| compound | space group | case | functional | remark | result |
|---|---|---|---|---|---|
| MgGa₂SiN₄ | I4̄2m | substitutional zinc impurity at the gallium site | r2SCAN with HSE06 band edges | further charges may be stable | number of unpaired electrons in the 0 charge state 1; number of unpaired electrons in the -1 charge state 0.00 |
| GeS₂ | I4̄2d | substitutional arsenic impurity at the germanium site | r2SCAN with HSE06 band edges | - | number of unpaired electrons in the +1 charge state 0.00; number of unpaired electrons in the 0 charge state 1; number of unpaired electrons in the -1 charge state 0.00 |
| Al₂Si₂O₇ | C2/m | substitutional titanium impurity at the aluminum site | r2SCAN with HSE06 band edges | The perfect crystal gains by a distortion that a defect or a carrier set off in another calculation, so it is probably unstable at 0 K, and these numbers are for the undistorted form; Its formation energy is below zero at every Fermi level, so either the crystal takes up this defect in bulk, or a competing phase that would limit it isn't listed | number of unpaired electrons in the +1 charge state 0.00; number of unpaired electrons in the 0 charge state 1; number of unpaired electrons in the -1 charge state 2; number of unpaired electrons in the -3 charge state 2 |
| YAl₃N₄ | Cm | substitutional carbon impurity at the nitrogen site, site at 0.57 0 0.27, multiplicity 2, Wyckoff letter a | r2SCAN with HSE06 band edges | - | number of unpaired electrons in the +3 charge state 0.00; number of unpaired electrons in the +2 charge state 1; number of unpaired electrons in the +1 charge state 0.00; number of unpaired electrons in the 0 charge state 1; number of unpaired electrons in the -1 charge state 0.00 |
| 3R-WSe2 | R3m | interstitial W | r2SCAN+rVV10 with HSE06 band edges | further charges may be stable | number of unpaired electrons in the +1 charge state 1; number of unpaired electrons in the 0 charge state 0.00 |
| LiNbO3-type ZnGeO3 | R3c | Cr on Zn's site | r2SCAN with HSE06 band edges | further charges may be stable | number of unpaired electrons in the +4 charge state 0.00; number of unpaired electrons in the +3 charge state 1; number of unpaired electrons in the +2 charge state 2; number of unpaired electrons in the +1 charge state 3 |
| zinc-blende Ge₀.₅Si₀.₅ | - | substitutional iridium impurity at the germanium site | r2SCAN with HSE06 band edges | - | number of unpaired electrons in the +1 charge state 0.00; number of unpaired electrons in the 0 charge state 1; number of unpaired electrons in the -1 charge state 0.00 |
| BaZn(CO3)F2 | P63/m | K on Ba's site | r2SCAN with HSE06 band edges | further charges may be stable | number of unpaired electrons in the 0 charge state 1; number of unpaired electrons in the -1 charge state 0.00 |
| Rb₃AuGe₄ | Pmmn | substitutional phosphorus impurity at the germanium site, crystallographic site 4f, (x, y, z) = (0.55, 0.25, 0.56) | r2SCAN with HSE06 band edges | further charges may be stable | number of unpaired electrons in the +1 charge state 0.00; number of unpaired electrons in the 0 charge state 1 |
| GaTeCl | Pnnm | Cl vacancy | r2SCAN+rVV10 with HSE06 band edges | - | number of unpaired electrons in the +1 charge state 0.00; number of unpaired electrons in the 0 charge state 1; number of unpaired electrons in the -1 charge state 0.00 |
| beta-CaB₄O₇ | - | boron vacancy, crystallographic site 4b, atomic coordinates (0.25, 0.82, 0.02) | r2SCAN with HSE06 band edges | further charges may be stable | number of unpaired electrons in the +3 charge state 0.00; number of unpaired electrons in the +2 charge state 1; number of unpaired electrons in the +1 charge state 0.00; number of unpaired electrons in the -1 charge state 0.00; number of unpaired electrons in the -2 charge state 1; number of unpaired electrons in the -3 charge state 0.00 |
| ordered Cd₀.₅Zn₀.₅S | Pmc2₁ | antisite sulfur on the cadmium sublattice | r2SCAN with HSE06 band edges | further charges may be stable | number of unpaired electrons in the +2 charge state 0.00; number of unpaired electrons in the +1 charge state 1; number of unpaired electrons in the 0 charge state 0.00; number of unpaired electrons in the -2 charge state 0.00 |